compound & functional & remark & result \\
\hline
RuAl(110) in contact with rock salt-structured MgO(001) & r2SCAN+rVV10 & - & equilibrium interfacial distance d$_0$ 2.59 angstrom \\
Ir(111) in contact with litharge-structured PbO(001) & r2SCAN+rVV10 & - & equilibrium interfacial distance d$_0$ 2.56 angstrom \\
AgMg(110) in contact with wurtzite-structured BeO(10$\bar{1}$0) & r2SCAN+rVV10 & - & equilibrium interfacial distance d$_0$ 2.27 angstrom \\
Ta(110) in contact with tugarinovite-structured MoO$_2$(100) & r2SCAN+rVV10 & - & equilibrium interfacial distance d$_0$ 1.53 angstrom \\
Ni(001) in contact with lithium niobate-structured LiNbO$_3$(11$\bar{2}$0) & r2SCAN+rVV10 & - & equilibrium interfacial distance d$_0$ 1.56 angstrom \\
Rh(001) in contact with Ca-terminated orthorhombic perovskite-structured CaZrO$_3$(010) & r2SCAN+rVV10 & - & equilibrium interfacial distance d$_0$ 2.29 angstrom \\
Ta(110) on LiTaO3(10−10) (lithium niobate structure) & r2SCAN+rVV10 & - & equilibrium interfacial distance d$_0$ 1.29 angstrom \\
Fe(110) on YF3(001) (β-YF3 structure) & r2SCAN+rVV10 & - & equilibrium interfacial distance d$_0$ 1.80 angstrom \\
Pt$_3$Sn(111) in contact with zircon-structured ZrSiO$_4$(100) & r2SCAN+rVV10 & - & equilibrium interfacial distance d$_0$ 2.00 angstrom \\
Re(0001) in contact with Ca-terminated orthorhombic perovskite-structured CaSnO$_3$(010) & r2SCAN+rVV10 & - & equilibrium interfacial distance d$_0$ 2.38 angstrom \\
Ir(111) in contact with N-terminated ε-Fe2N-structured Ta$_2$N(11$\bar{2}$1) & r2SCAN+rVV10 & - & equilibrium interfacial distance d$_0$ 1.61 angstrom \\
Os(0001) in contact with sinoite-structured Si$_2$N$_2$O(110) & r2SCAN+rVV10 & - & equilibrium interfacial distance d$_0$ 1.88 angstrom \\
Au(001) in contact with orthorhombic perovskite-structured LaScO$_3$(001) & r2SCAN+rVV10 & - & equilibrium interfacial distance d$_0$ 2.23 angstrom \\
Cr(110) in contact with bismite-structured Bi$_2$O$_3$(010) & r2SCAN+rVV10 & the interface didn't stay intact & equilibrium interfacial distance d$_0$ 1.13 angstrom \\
monolayer SnSe on TaN(100) & r2SCAN+rVV10 & the sheet didn't stay whole & monolayer–substrate separation 2.77 angstrom; contact work function 3.16 eV \\
Zn(0001) in contact with ZrO$_2$(001) (baddeleyite type) & r2SCAN+rVV10 & - & equilibrium interfacial distance d$_0$ 2.17 angstrom \\